## V2PdH2 [I4/mmm, no. 139], element: H
DFT-r2SCAN results
energy above rivals once emptied of H: 37 meV per atom

## Ni3InH [P63/mmc, no. 194], element: H
DFT-PBE results
energy above rivals once emptied of H: 30 meV per atom